tetragonal intermetallic Al₃In in I4/mmm, no. 139 by PBEsol → unit cell volume 149.0 Å³, number of formula units Z 2, volume per atom 18.63 Å³
cubic intermetallic Nb₇Ru in Im3̄m, no. 229 by HSE06 → unit cell volume (Z = 2) 273.1 Å³
α-Sr₂VO₄ in I4/mmm, no. 139 by PET-OMat-S (machine-learned potential) → unit cell volume (Z = 2) 194.0 Å³, volume per atom 13.85 Å³
rhombohedral mercury cadmium telluride HgCdTe₂ in R3m, no. 160 by rev-vdW-DF2 → unit cell volume (hexagonal axes, 12 atoms) 438.3 Å³
tetragonal potassium sodium indium iodide K₃Na₂In₄I₉ in I4/mmm, no. 139 by r2SCAN+rVV10 → unit cell volume 1438 Å³, number of formula units Z 2
trigonal Al₄PBi₂Sb in P3m1, no. 156 by PET-OMAD-S (machine-learned potential) → unit cell volume (8 atoms) 223.9 Å³, volume per atom 27.98 Å³
Na2Si2Se5 in Cmcm by PBEsol → unit cell volume (72 atoms) 1896 Å³
hexagonal B₄N₃Sb in P6̄m2, no. 187 by PBE+D3(BJ) → unit cell volume 100.3 Å³, number of atoms in the cell 8